DFT results

1. Ti2Ta5 (R-3m), +2% uniaxial strain along [11-20]: EAM (force field) energy relative to the unstrained cell 3.616 meV/atom, uniaxial stress, positive in tension 3.272 GPa
2. Sr2DyBiO6 (R-3): DFT-HSE06 (remark: 4f levels left out) calculated band gap 3.9 eV